DFT results

[r²SCAN+rVV10 with HSE06 band edges] Yb (111)/Rb2Se (111) (remark: this method failed a lab check: a barrier's change between two metals on one substrate): electron barrier = -0.0566 eV, hole barrier = 2.69 eV
[r²SCAN+rVV10 with HSE06 band edges] Hf3Ge2 (110)/InNbO4 (110) (remark: this method failed a lab check: a barrier's change between two metals on one substrate): electron barrier = 0.469 eV, hole barrier = 4.40 eV